Calculated properties

compound  symmetry  theory  result
CuPt-ordered AlAs₂Ga  -  DFT (r2SCAN)  temperature coefficient of the valence band edge at 300 K (fixed lattice) 0.18 meV/K; zero-point shift ΔE_VBM without lattice expansion 30 meV; valence band edge shift at 300 K (fixed lattice) 67 meV
InGa3O6  Cm  DFT (r2SCAN)  conduction band edge slope dE_c/dT at 300 K with fixed lattice parameters -0.28 meV/K; conduction band edge shift due to zero-point motion in a fixed cell -130 meV; CB edge energy shift ΔE_c at 300 K excluding lattice expansion -180 meV
F₅InMg  #15  DFT (r2SCAN)  temperature coefficient of the valence band edge at 300 K (fixed lattice) 1.30 meV/K; zero-point shift ΔE_VBM without lattice expansion 570 meV; valence band edge shift at 300 K (fixed lattice) 800 meV
MgTa2O6  P42/mnm  DFT (r2SCAN)  temperature coefficient of the valence band edge at 300 K (fixed lattice) 0.25 meV/K; zero-point shift ΔE_VBM without lattice expansion 260 meV; valence band edge shift at 300 K (fixed lattice) 300 meV
delafossite CuScO2  R-3m  DFT (r2SCAN)  conduction band edge slope dE_c/dT at 300 K with fixed lattice parameters -0.23 meV/K; conduction band edge shift due to zero-point motion in a fixed cell -113 meV; CB edge energy shift ΔE_c at 300 K excluding lattice expansion -153 meV
CeHf3O8  P1  DFT (r2SCAN)  temperature coefficient of the valence band edge at 300 K (fixed lattice) 0.41 meV/K; zero-point shift ΔE_VBM without lattice expansion 241 meV; valence band edge shift at 300 K (fixed lattice) 310 meV
chalcopyrite GaInP₂  -  DFT (r2SCAN)  conduction band edge slope dE_c/dT at 300 K with fixed lattice parameters -0.17 meV/K; conduction band edge shift due to zero-point motion in a fixed cell -26 meV; CB edge energy shift ΔE_c at 300 K excluding lattice expansion -64 meV
wurtzite-derived N₃PZn₂  -  DFT (r2SCAN)  conduction band edge slope dE_c/dT at 300 K with fixed lattice parameters -0.21 meV/K; conduction band edge shift due to zero-point motion in a fixed cell -132 meV; CB edge energy shift ΔE_c at 300 K excluding lattice expansion -165 meV
ScAlO3 perovskite  Pnma  DFT (r2SCAN)  conduction band edge slope dE_c/dT at 300 K with fixed lattice parameters -0.31 meV/K; conduction band edge shift due to zero-point motion in a fixed cell -372 meV; CB edge energy shift ΔE_c at 300 K excluding lattice expansion -415 meV
Ag₃Cu₃P₂S₈  #1  DFT (r2SCAN)  conduction band edge slope dE_c/dT at 300 K with fixed lattice parameters -0.24 meV/K; conduction band edge shift due to zero-point motion in a fixed cell -66 meV; CB edge energy shift ΔE_c at 300 K excluding lattice expansion -106 meV